Calculated properties

CaCrO(AsO4) (P212121) by HSE06 => max. abs. magnetic moment per Cr atom (within atomic spheres) 2.39 μ_B